lithium metavanadate (LiVO3) (P21/c, monoclinic) by r²SCAN, of the electrons alone, at long wavelengths => optical anisotropy Δn 0.167, refractive index 1.896
CrNi12Ge3 (P4/mmm, tetragonal) by r²SCAN => DOS(EF) 0.59 per eV per atom
GeScSbSe (P3m1, trigonal) by HSE06+D3(BJ) => theoretical direct band gap 1.426 eV
tetragonal MgAs4(100) with a trigonal ZrS2(0001) overlayer by r²SCAN+rVV10 with HSE06 band edges => hole barrier from the film into the substrate -0.832 eV, electron barrier from the substrate into the film -0.564 eV
Re5Ga (Cmmm, orthorhombic), +3% (100) biaxial strain by LDA (VWN) => theoretical bandgap 0.00 eV
Ca2SiSe4 (Pnma, orthorhombic) by r²SCAN => magnetization M 0.00 μB per atom
TlBi(CO3)2 (C2/c, monoclinic) by HSE06 => theoretical Eg (direct) 5.06 eV, theoretical electronic band gap Eg with SOC included 4.20 eV, theoretical smallest same-k valence-to-conduction gap with SOC 4.20 eV
B8 magnesium telluride by PBEsol (remark: without LO-TO splitting) => maximum zone-center phonon frequency (no LO-TO splitting) 306 1/cm
germanium difluoride (GeF2) (P212121, orthorhombic), (001) surface plane, terminated by F over Ge by r²SCAN+rVV10 => mean of the two principal surface stresses (tension positive) 0.1 N/m
Pd2SnBi (Pmmn, orthorhombic) by r²SCAN => real part of the dielectric function at 633 nm -15, imaginary part of the dielectric function at 633 nm 14
Ba2UAs3 (C2/m, monoclinic) by r²SCAN+rVV10 => conduction-band density-of-states effective mass 5.7 m₀, NC (300 K) 3.4e+20 cm^-3, energy of the next same-spin conduction band above the lowest conduction band 0.00 eV, mh* 2.2 m₀, hole DOS effective mass 5.5 m₀, effective density of states for holes at T = 300 K 3.2e+20 cm^-3
CsBe2P3O10 (C2/c, monoclinic) by r²SCAN shifted to the HSE06 gap => long-wavelength refractive index 1.54, high-frequency relative permittivity 2.37, refractive index at a wavelength of 589 nm 1.55, birefringence Δn at long wavelengths 0.005, birefringence (λ = 589 nm) 0.005, Abbe no. 89
Dy3Rh4Ge13 (Pm-3n, cubic) by r²SCAN (remark: 4f levels left out) => theoretical bandgap 0.00 eV
thulium nitrate (Tm(NO3)3) (P21/c, monoclinic) by HSE06 (remark: 4f levels left out) => theoretical bandgap 5.35 eV
NbMnPd14 (P4/mmm, tetragonal) by r²SCAN => ρλ along the worst axis 15.3 ×10⁻¹⁶ Ω m², spin polarization P of the electric current 4 %
Cr2IrC (P63/mmc, hexagonal) by r²SCAN => fractional change in magnetic moment per fractional change in volume 2.33, bulk modulus −V(∂P/∂V) 247 GPa
famatinite-type Cu3SbSe4 by r²SCAN => density 5.77 g cm⁻³, formation energy with respect to competing phases -6 meV per atom, cohesive energy Ec 3.28 eV per atom, total density of states (TDOS) at EF 0.25 per eV per atom [observed: density = 6 g/cm³ (298 K, pycnometric)]
CdScNpO6 (P-31c, trigonal) by r²SCAN => E_above_hull 77 meV per atom, cohesive energy Ec 5.59 eV per atom, density 6.70 g cm⁻³, ΔEf with SOC -2.692 eV per atom
Mo2SeS3 (P3m1, trigonal), negative charge carriers (e⁻) by r²SCAN + SOC (remark: The undoped crystal's own electrons and holes change the coefficient by 10 μV/K or more up to 10¹⁹ per cm³ at 900 K, and the second set's often at heavier doping and lower temperature too. Those values hang on the gap, and on giving electrons and holes the same relaxation time. r2SCAN usually makes a gap too narrow. HSE06 gives these bands a gap of 1.16 eV) => thermopower at 300 K for a doping level of 1e+18 cm⁻³ -541 uV/K, thermopower at 300 K for a doping level of 1e+19 cm⁻³ -343 uV/K, thermopower at 300 K for a doping level of 1e+20 cm⁻³ -150 uV/K, thermopower at 300 K for a doping level of 1e+21 cm⁻³ -63 uV/K
SrLa4ON4 (I4/m, tetragonal), positive charge carriers (holes) by r²SCAN + SOC (remark: The undoped crystal's own electrons and holes change the coefficient by 10 μV/K or more up to 10¹⁸ per cm³ at 600 K and up to 10¹⁹ at 900 K, and the second set's often at heavier doping and lower temperature too. Those values, of which some even have their sign reversed, hang on the gap, and on giving electrons and holes the same relaxation time. r2SCAN usually makes a gap too narrow. HSE06 gives these bands a gap of 1.31 eV) => max. power factor/τ (T = 300 K) 22 ×10¹⁰ W/(m K² s), max. power factor/τ (T = 600 K) 44 ×10¹⁰ W/(m K² s), max. power factor/τ (T = 900 K) 73 ×10¹⁰ W/(m K² s)
rock-salt NaI(100)/SiC(110) [F-43m] interface by r²SCAN+rVV10 => interfacial work of separation 0.660 J m-2, shortest interfacial contact distance 2.53 Å, interface dipole -1.50 eV
niobium monoxide (NbO) (Pm-3m, cubic), uniaxial ε_[111] = +1%, ε⊥ = 0 by r²SCAN => ρ0λ along c 11.32 10⁻¹⁶ Ω m², strain-induced change in total energy 1.606 meV per atom, stress along the uniaxial loading direction (positive for tension) 4.101 GPa
Pm-3m TbZn(110) on I-42d CuInS2(101) by r²SCAN+rVV10 => shortest interfacial contact distance 2.57 Å, interface dipole -1.17 eV
YSc5Pd6 (Cmmm, orthorhombic) by r²SCAN => stiffness matrix element C44 31.0 GPa, stiffness matrix element C55 39.8 GPa, stiffness matrix element C66 35.4 GPa
yttrium dichloride (YCl2) (R3m, rhombohedral) by r²SCAN+rVV10 => conduction-band density-of-states effective mass 3.8 m₀, NC (300 K) 1.9e+20 cm^-3, energy of the next same-spin conduction band above the lowest conduction band 2.34 eV, energy separation to the opposite-spin conduction band minimum 1.11 eV, mh* 0.62 m₀, hole DOS effective mass 0.39 m₀
C12H8Cl2N4Ni (P21/c) by r²SCAN+rVV10 => stiffness matrix element C44 5.3 GPa, stiffness matrix element C55 5.4 GPa, stiffness matrix element C66 4.4 GPa, stiffness matrix element C15 2.0 GPa, stiffness matrix element C25 1.4 GPa, stiffness matrix element C35 8.3 GPa
Cs2LiScCl6 (R-3m, rhombohedral) by r²SCAN+rVV10 and r²SCAN => frequency of the strongest IR mode 286 1/cm, infrared intensity IIR of the strongest IR-active phonon 817 km/mol, total IR intensity 2452 km/mol, highest LO frequency of the IR-active modes 366 1/cm
MnFe2Co3 (Cmmm, orthorhombic), (100) surface plane, 8.3-Å-thick slab by PBEsol => surface formation energy 2.84 J m-2
2H delafossite copper indium oxide, (10-12) surface plane, terminated by O over CuO, from the bulk band edges by r²SCAN => surface ionization potential 4.98 eV
AgGaTeS (Cc, monoclinic), arsenic-for-sulfur substitution by the study of a defect (r²SCAN+rVV10, along one configuration coordinate) => defect emission linewidth (FWHM) at T = 300 K 0.20 eV
Na6WP4 (P63mc, hexagonal) by HSE06 + SOC => σaa/τ at zero doping and T = 900 K 0.00014 ×10¹⁸ per Ω m s, undoped electrical conductivity over relaxation time along the c axis at 900 K 0.00032 ×10¹⁸ per Ω m s
Fe4S5 (P4/n, tetragonal) by r²SCAN => asymptotic Curie temperature -1900 K